Calculated properties

formula & symmetry & theory & ρ (I ∥ a) at 300 K [μΩ cm] & ρ (I ∥ c) at 300 K [μΩ cm] \\
\hline
Ti4WIr3 & I4/mmm & PBEsol + spin-orbit coupling & 34 & 76 \\
La$_{8}$As$_{3}$SeS$_{4}$ & R-3m & r2SCAN meta-GGA & 29 & 24 \\
MnIr$_{3}$ & Pm-3m & DFT (PBEsol) & 18 & 24 \\